Computed values

We ran r²SCAN+rVV10 on CH7N7O4 (space group P-1, no. 2) and found that its 45 component of the elastic stiffness tensor in Voigt notation is 0.8 GPa, its 46 component of the elastic stiffness tensor in Voigt notation is -0.3 GPa and its 56 component of the elastic stiffness tensor in Voigt notation is -3.3 GPa.
When the (1 0 0) facet of InPtMg2Sr (space group I4mm, no. 107) (13.1 Å thin film) is calculated with r²SCAN, the calculated bandgap is 0.00 eV.
We ran r²SCAN on CrNbSc2C3 (space group Cmcm, no. 63) and found that its G-modulus is 118 GPa, its E-modulus is 292 GPa, its lateral contraction ratio ν is 0.24, its D_calc is 5.08 g/cm3, its B is 184 GPa and its universal elastic anisotropy (AU) is 0.24.
We ran r²SCAN+rVV10 shifted to the HSE06 gap on C18H30O24Zn3 (space group C2) and found that its n (λ = 589 nm, E at 14° to c) is 1.53, its n(589 nm) at 35° from the a axis is 1.82 and its refractive index n along [010] at λ = 589 nm is 1.84.
When ZrFeSbO6 (space group P312, no. 149) is calculated with HSE, the maximum magnitude of the atomic-sphere moment μ(Fe) is 4.07 μ_B.
We ran r²SCAN+U on MoCrLaO6 (space group P-31c, no. 163) and found that its convex hull distance ΔE_hull is 51 meV/atom and its D_calc is 5.37 g/cm3.
When MgRb4F6 (space group R-3c, no. 167) is calculated with r²SCAN, the convex hull distance ΔE_hull is 27 meV/atom, the cohesive energy is 4.07 eV per atom and the D_calc is 3.85 g/cm3.
When electrons in ReNCl4 (space group I4) is calculated with HSE06+SOC, the Seebeck coefficient S at T = 600 K and doping concentration 1e+18 cm⁻³ is -690 μV/K, the Seebeck coefficient S at T = 600 K and doping concentration 1e+19 cm⁻³ is -492 μV/K, the Seebeck coefficient S at T = 600 K and doping concentration 1e+20 cm⁻³ is -296 μV/K and the Seebeck coefficient S at T = 600 K and doping concentration 1e+21 cm⁻³ is -119 μV/K.
When SrNi2Fe(PO4)3 (space group Imma) is calculated with r²SCAN+U, the r.m.s. amplitude of vibration of oxygen parallel to the a axis at 298 K is 0.083 angstrom, the square root of the b-axis mean-square displacement of O at 298 K is 0.079 angstrom and the O c-axis RMS displacement at 298 K is 0.079 angstrom.
We ran r²SCAN+rVV10 on HfGeTe4 (space group Cmc21, no. 36) (at a temperature of 600 K) and found that its median mean free path (MFP) of heat-conducting phonons is 21 nm, its median phonon group velocity (heat-carrying modes) is 1.6 km s⁻¹ and its median lifetime of heat-carrying phonons is 13 ps.
When CuIrRhMg3Y3 (space group P-6, no. 174) is calculated with r²SCAN, the main component Vzz of the EFG tensor at Y is 4.52 ×10²¹ V/m², the quadrupole asymmetry parameter for yttrium is 0.61, the main component Vzz of the EFG tensor at Mg is -0.57 ×10²¹ V/m², the quadrupole asymmetry parameter for magnesium is 0.04, the modulus of the magnesium nuclear quadrupole coupling e²Qq/h is 2.76 MHz and the highest NQR transition frequency for Mg is 0.827 MHz.
We ran r²SCAN on RuCuCo (space group Pmm2) and found that its mean atomic volume is 12.3 Å3/atom.
We ran r²SCAN on Ba2O8I3Br (space group C2, no. 5) (remark: doubtful) and found that its average electron effective mass is 1.43 mₑ.
We ran r²SCAN+rVV10 with HSE06 band edges on hexagonal MnTe (11-20) on a hexagonal CdS (11-20) substrate, fit 2 and found that its valence band offset ΔEv (positive if lower in CdS) is 1.58 eV and its conduction band offset ΔEc (positive if lower in CdS) is 0.458 eV.
When Sc2Y2La (space group P4/mbm, no. 127) is calculated with r²SCAN, the avg. Bader charge (La) is 0.76 e.
When Zn3AsBr3 (space group Pm) is calculated with r²SCAN+rVV10, the calculated Eg^dir is 1.62 eV.